Computed values

Within r²SCAN, lithium lanthanum hafnium nitride (LiLaHf$_{2}$N$_{4}$) (Cmcm) is found to have an effective mass of electrons along the crystallographic a axis of 0.24 m_e, an electron effective mass along [010] of 0.58 m_e and an effective mass of electrons along the crystallographic c axis of 0.62 m_e. The silicon self-interstitial in Si$_{2}$ON$_{2}$ (Cmc2$_{1}$) was studied in r²SCAN with HSE06 band edges, where its ε(0/-) − E$_{v}$ equals 4.71 eV, its E$_{c}$ − ε(0/-) equals 1.89 eV, its ε(-/2-) − E$_{v}$ equals 4.90 eV and its E$_{c}$ − ε(-/2-) equals 1.71 eV. Within r²SCAN with HSE06 band edges, a vacancy on the lutetium sublattice in sodium lutetium sulfide (NaLuS$_{2}$) (R$\bar{3}$m) (in the growth that favours it most) (remark: further charges may be stable) is found to have a formation energy ΔE$_{f}$ with the Fermi level at the center of the bandgap of 1.71 eV. tantalum manganese platinum carbide (TaMn$_{4}$PtC$_{2}$) (Immm) was studied in GGA-PBEsol, where its N(E) within ~0.2 eV of E$_{F}$ equals 0.992 states/eV per atom, its degree of spin polarisation around E$_{F}$ equals -3.30 % and its maximum atom-resolved spin moment equals 0.270 μB. Within r²SCAN, thulium titanium nitride (Tm$_{5}$Ti$_{3}$N$_{8}$) (R$\bar{3}$m) is found to have a bulk modulus B of 220 GPa. Within r²SCAN+rVV10, MgHgSe2 (P1) is found to have a max. phonon frequency of 330 cm-1, a highest Γ-point LO phonon wavenumber of 330 cm-1, a first moment of the normalized phonon density of states of 141 cm-1, a θ$_{D}$ (from mean phonon frequency) of 271 K, a width of the largest phonon bandgap of 8 cm-1 and a ZPVE of 26.3 meV/atom. Within r²SCAN+rVV10, strontium yttrium selenide (SrY$_{2}$Se$_{4}$) (Cmcm) (at 600 K) is found to have a median mean free path of heat carriers of 4.2 nm, a thermal-conductivity-weighted median phonon group velocity of 1.9 km/s and a median relaxation time of heat-carrying phonons of 2.4 ps. Sr5CaO6 (C2/m) (at 600 K) was studied in r²SCAN, where its median mean free path of heat carriers equals 26 nm, its thermal-conductivity-weighted median phonon group velocity equals 3.3 km/s and its median relaxation time of heat-carrying phonons equals 7.1 ps. Within r²SCAN, the Zr-Cu compound Zr$_{2}$Cu (C2/m) is found to have a reflectivity for light of wavelength 450 nm of 58 %, a reflectivity for light of wavelength 550 nm of 59 %, a reflectivity for light of wavelength 633 nm of 62 % and a reflectivity for light of wavelength 650 nm of 63 %. Within r²SCAN, KTaP2O6(P2O7) (P212121) is found to have a modulus of rigidity of 34.3 GPa, a Young's modulus (Y) of 77.1 GPa, a negative ratio of transverse to axial strain of 0.12, a crystal density of 3.41 g/cm3, a bulk modulus B of 29.1 GPa and an elastic anisotropy (universal index) of 1.9. Within vdW-DF3-opt2, wurtzite-derived Zn$_{2}$PN$_{3}$ is found to have a calculated minimum vertical band gap of 3.387 eV. Within r²SCAN+rVV10 shifted to the HSE06 gap, actinium tin bromide (Ac$_{2}$SnBr$_{8}$) (C2/m) is found to have a refractive index n for 589 nm light polarised at 38° to the c axis of 2.04, a refractive index n at 38° from [100] (λ = 589 nm) of 2.17 and a refractive index along the b axis at 589 nm of 2.18.